Computed values

## Sr3Ba4 in P6/mmm, hexagonal
r²SCAN results
electrons outside the atoms per formula unit: 0.05